formula, symmetry, case, theory, remark, result, measured
silver telluride (AgTe5), Cmcm, (001) face, r2SCAN, -, surface energy per unit area 0.12 J/m^2, -
Ra4Pd, P2/m, -, r2SCAN+rVV10, -, real part of the dielectric function at 633 nm -5.4; absorptive part ε2 of the complex permittivity for 633 nm light 12, -
nickel ruthenium sulfide (Ni8RuS8), Fm-3m, -, r2SCAN, -, atomic volume 14.4 A^3/atom, -
Pd-Ag-Au compound PdAgAu2, P4/mmm, "(111) face, PdAgAu2-terminated, with PdAgAu2 beneath", r2SCAN, -, half the trace of the surface stress tensor (tensile positive) 2.2 N/m, -
rubidium vanadium bromide (RbVBr3), P63/mmc, -, r2SCAN, -, E_f -1.61 eV per atom, -
LaSc6InN8, C2/m, -, LDA, -, computed electronic band gap 0.00 eV, -
MgAs2Te2Se2, R-3m, "temperature: 300, bands: hse06, carriers: electrons, doping: 19", strained cells' stresses (r2SCAN+rVV10), -, AMSET input longitudinal modulus 68 GPa, -
fluorite EuF2, -, -, revPBE+D3, -, TO phonon frequency at Γ 162 1/cm, "zone-centre TO phonon 194 cm⁻¹ (fluorite, 298 K)"
C6H14ClGdN10O7, P-1, -, r2SCAN+rVV10, -, computed smallest direct gap 4.17 eV, -
zirconium nickel boride (Zr3Ni20B6), Fm-3m, -, r2SCAN, -, largest phonon frequency in the Brillouin zone 533 1/cm; average phonon frequency 263 1/cm; ΘD from the first moment of the phonon DOS 505 K; maximum phonon gap width Δω_max 127 1/cm; E_ZPE 48.9 meV atom⁻¹; specific isochoric heat capacity cv at T = 298 K 0.411 kJ/(kg K), -
K2NaTlP2, Ibam, -, r2SCAN+rVV10 shifted to the HSE06 gap, -, refractive index for 589 nm light polarised parallel to the a-axis 3.45; b-axis refractive index at 589 nm 3.43; index of refraction along c at a wavelength of 589 nm 3.65, -
Sc3MoO7, C2221, -, r2SCAN+U and HSE06, has imaginary modes, high-frequency dielectric constant 4.86; refr. index 2.20; n_max − n_min 0.091; reflectivity below the band gap 0.141; electronic polarisability 16.9 Å³ per formula unit; highest infrared-active longitudinal optical mode frequency 886 1/cm, -
HfGeSe4, Cmc21, -, r2SCAN+rVV10, -, unsigned quadrupole coupling constant (QCC) of Ge 65.3 MHz; highest NQR transition frequency for Ge 10.9 MHz, -
magnesium mercury selenide (MgHg4Se5), I-4m2, "Se vacancy, direct coordinates 0 0.5 0.25, Wyckoff symbol 2c", HSE06, -, E(+2/+1) - E_VBM 0.42 eV; E_CBM - E(+2/+1) 0.00 eV; E(+1/0) - E_VBM 0.42 eV; E_CBM - E(+1/0) 0.00 eV, -
Mg-Au-Zn compound Mg8AuZn2, C2/m, -, r2SCAN, -, "abs. cross section per particle volume (small sphere in water, 400–700 nm) 7.9 μm²/μm³; abs. cross section per particle volume (small sphere in water, 700–1350 nm) 2.4 μm²/μm³", -
Zr2FeIr3Si4, P-4m2, -, r2SCAN, -, computed Eg (with SOC) 0.00 eV, -